DFT (r2SCAN) gives Rh₃Pt₂Ga₃ in Immm a convex hull distance ΔE_hull of 40 meV per atom, an E_coh per atom of 5.08 eV per atom, a density of states at the Fermi energy of 0.62 per eV per atom, a γ_band of 11.60 mJ/(mol K²), a ρ of 13.32 g cm⁻³ and a spin-orbit-corrected formation energy per atom of -0.541 eV per atom.